Simulation summary

Compound & Space group & Method & Result \\
\hline
Ge1 Pd4 Sn3 Sr2 & P-4m2 & DFT (r2SCAN) & resistivity × MFP, worst axis 37.9 ×10⁻¹⁶ Ω m² \\
Au4 Ca1 Zn2 & I4/mmm & DFT (r2SCAN) & resistivity × MFP, worst axis 14.6 ×10⁻¹⁶ Ω m² \\
Mg3 Si2 & P4$_{3}$2$_{1}$2 & DFT (r2SCAN) & resistivity × MFP, worst axis 35.4 ×10⁻¹⁶ Ω m² \\
Y3Pt4Ge6 & P21/m & DFT (r2SCAN) & resistivity × MFP, worst axis 41.5 ×10⁻¹⁶ Ω m² \\
In2 Pd5 Pt5 & C2/m & DFT (r2SCAN) & resistivity × MFP, worst axis 14.1 ×10⁻¹⁶ Ω m² \\
Cu3 Pd1 Zn6 & P2$_{1}$/m & DFT (r2SCAN) & resistivity × MFP, worst axis 11.3 ×10⁻¹⁶ Ω m² \\
Au1 Mg2 Pd1 & P4/mmm & DFT (r2SCAN) & resistivity × MFP, worst axis 9.77 ×10⁻¹⁶ Ω m² \\
Sc3NiRh2Sn3 & P-62m & DFT (r2SCAN) & resistivity × MFP, worst axis 45.5 ×10⁻¹⁶ Ω m² \\
Al2 Sc3 Zn4 & C2/m & DFT (r2SCAN) & resistivity × MFP, worst axis 18.3 ×10⁻¹⁶ Ω m²; spin polarisation of the current -4 % \\
Ca2AuAl & P21/m & DFT (r2SCAN) & resistivity × MFP, worst axis 41.3 ×10⁻¹⁶ Ω m² \\
Ba3 Ge2 Sn4 & C2/m & DFT (r2SCAN) & resistivity × MFP, worst axis 846 ×10⁻¹⁶ Ω m² \\
Sr2Pd3AlSn4 & P-4m2 & DFT (r2SCAN) & resistivity × MFP, worst axis 29.0 ×10⁻¹⁶ Ω m² \\
In5 Mg1 & C2/m & DFT (r2SCAN) & resistivity × MFP, worst axis 10.2 ×10⁻¹⁶ Ω m² \\
Al1 La3 Si2 & Pnma & DFT (r2SCAN) & resistivity × MFP, worst axis 84.5 ×10⁻¹⁶ Ω m² \\
Pd5 Ti4 Zr1 & P4/mmm & DFT (r2SCAN) & resistivity × MFP, worst axis 14.0 ×10⁻¹⁶ Ω m² \\
Ag14AuTe & Amm2 & DFT (r2SCAN) & resistivity × MFP, worst axis 21.9 ×10⁻¹⁶ Ω m² \\
Bi4 Cu1 Pd15 & P4/mmm & DFT (r2SCAN) & resistivity × MFP, worst axis 61.2 ×10⁻¹⁶ Ω m² \\
Ir1 Nb1 Pd1 & Cmcm & DFT (r2SCAN) & resistivity × MFP, worst axis 38.2 ×10⁻¹⁶ Ω m² \\
Ga1 Ir1 Nb1 Rh1 & I-4m2 & DFT (r2SCAN) & resistivity × MFP, worst axis 47.2 ×10⁻¹⁶ Ω m² \\
Cu5 La4 Y1 & P4/mmm & DFT (r2SCAN) & resistivity × MFP, worst axis 16.6 ×10⁻¹⁶ Ω m² \\
Al1 In1 N2 Zr4 & P-6m2 & DFT (r2SCAN) & resistivity × MFP, worst axis 31.9 ×10⁻¹⁶ Ω m² \\
Bi1 Ca2 N1 Sn1 & P4/mmm & DFT (r2SCAN) & resistivity × MFP, worst axis 28.2 ×10⁻¹⁶ Ω m² \\
B6 V2 Y1 & P6/mmm & DFT (r2SCAN) & resistivity × MFP, worst axis 18.5 ×10⁻¹⁶ Ω m² \\
In2 S6 Ti1 Zr2 & C2/m & DFT (r2SCAN) & resistivity × MFP, worst axis 208 ×10⁻¹⁶ Ω m² \\
As4 La3 Pd4 & Immm & DFT (r2SCAN) & resistivity × MFP, worst axis 125 ×10⁻¹⁶ Ω m² \\
Cu8 La3 Zn1 & P3m1 & DFT (r2SCAN) & resistivity × MFP, worst axis 31.7 ×10⁻¹⁶ Ω m² \\
Li2 Pa1 Pu1 Se4 & P2/m & DFT (r2SCAN) & resistivity × MFP, worst axis 218 ×10⁻¹⁶ Ω m²; spin polarisation of the current 100 % \\
Ge1 La2 Si2 & Cmcm & DFT (r2SCAN) & resistivity × MFP, worst axis 51.8 ×10⁻¹⁶ Ω m²; spin polarisation of the current -8 % \\
Ga2 Pd1 Pt3 & Pmc2$_{1}$ & DFT (r2SCAN) & resistivity × MFP, worst axis 21.8 ×10⁻¹⁶ Ω m² \\
Ba7 In2 Pd2 & Cmmm & DFT (r2SCAN) & resistivity × MFP, worst axis 45.7 ×10⁻¹⁶ Ω m² \\
YAg2Au4Al & R-3m & DFT (r2SCAN) & resistivity × MFP, worst axis 16.4 ×10⁻¹⁶ Ω m² \\
O1 Sc3 V1 & P4/mmm & DFT (r2SCAN) & resistivity × MFP, worst axis 50.5 ×10⁻¹⁶ Ω m² \\